Q: What does r2SCAN give for NiRhIr₂ (space group No. 12)?
A: The E_f is 0.00 eV/atom.

Task: estimate the r²SCAN shifted to the HSE06 gap result for NaTlCeF₆ (space group No. 163).
Answer: long-wavelength refractive index 1.56, electronic dielectric constant 2.44, refractive index n (λ = 589 nm) 1.59, optical birefringence (λ → ∞) 0.020, birefringence at 589 nm 0.019 and Abbe's number 24

Task: estimate the r²SCAN with spin–orbit coupling result for electrons in Mg6ZrO8 (space group Fm-3m).
Answer: maximum power factor per unit relaxation time (PF/τ) at 300 K 9.6 ×10¹⁰ W/(m K² s), maximum power factor per unit relaxation time (PF/τ) at 600 K 25 ×10¹⁰ W/(m K² s) and maximum power factor per unit relaxation time (PF/τ) at 900 K 39 ×10¹⁰ W/(m K² s)

Q: What does HSE06 give for Ti₃Ru (space group No. 71) (-2% biaxial strain in the (001) plane)?
A: The atomic volume is 15.2 Å^3/atom.

Q: What does r2SCAN give for Y2Rh4Pt2B (space group I4/mmm)?
A: The real permittivity ε′ at 633 nm is 9.4 and the imaginary permittivity ε″ at 633 nm is 22.

Q: What does r2SCAN give for ordered Sc₀.₁₂₅Ga₀.₈₇₅N (space group No. 8) (remark: signs depend on the cell's orientation)?
A: The e11 coefficient is 0.92 C/m2, the e12 coefficient is -0.43 C/m2, the e13 coefficient is -0.41 C/m2, the e15 coefficient is 0.00 C/m2, the e24 coefficient is 0.08 C/m2 and the e26 coefficient is -0.28 C/m2.

Q: What does r2SCAN give for BaCaPa₂O₇ (space group No. 119)?
A: The E_hull is 98 meV atom⁻¹, the crystal binding energy relative to isolated atoms is 6.97 eV/atom, the mass density is 6.43 g/cm^3 and the formation energy with SOC is -3.650 eV/atom.

Q: What does r2SCAN give for monoclinic AlNbO₄?
A: The E_hull is 51 meV atom⁻¹, the crystal binding energy relative to isolated atoms is 6.60 eV/atom and the mass density is 4.31 g/cm^3.